Calculated properties

Crystal  Space group  Theory  Result
intermetallic CsRbAu2  #225  r2SCAN+rVV10  unit cell volume (16 atoms) 558.1 Å³
lead tin telluride Pb4SnTe5  #166  DFT (r2SCAN)  conventional cell volume (hexagonal axes) 1031 Å³; number of formula units Z 3
O6RbScSe2  #186  revPBE+D3  volume of the conventional unit cell 339.2 Å³; number of atoms in the cell 20
indium gallium sulfide InGaS2  #186  r2SCAN+rVV10  unit cell volume 191.2 Å³; number of formula units Z 2
K2DyTmS4  P2/m  r2SCAN+rVV10  unit cell volume 199.9 Å³; number of atoms in the cell 8
SnCd5SeTe5  Cm  DFT-PBEsol  unit cell volume 643.9 Å³; number of formula units Z 2
Sn2GeSi  P-4m2  DFT-PBEsol  cell volume V 111.2 Å³; number of formula units Z 1
MgPo  F-43m  r2SCAN+rVV10  unit cell volume (8 atoms) 290.9 Å³
intermetallic YMgAl4  #216  DFT-PBEsol  cell volume (Z = 4) 463.3 Å³
hexagonal GaO3Y  #185  DFT-PBEsol  volume of the unit cell (Z = 6) 366.1 Å³
V2FeB6  P6/mmm  DFT-PBE  unit-cell volume 68.94 Å³; number of atoms in the cell 9
intermetallic Ba2RuIrGa6  #225  DFT (r2SCAN)  volume of the unit cell (40 atoms) 905.6 Å³; volume per atom 22.64 Å³
lead tin titanium oxide Pb2SnTiO6  #87  SevenNet-l3i5 (machine-learned potential)  cell volume V (20 atoms) 266.1 Å³
BP (boron phosphide)  #42  optB88-vdW  volume of the unit cell 133.3 Å³; number of atoms in the cell 8; volume per atom 16.66 Å³
C3Lu7NY  #8  hybrid DFT (HSE06)  unit cell volume (Z = 2) 494.5 Å³
manganese cobalt aluminum nitride Mn3Co3Al2N2  #47  DFT-PBEsol  volume of the conventional unit cell (10 atoms) 100.8 Å³; volume per atom 10.08 Å³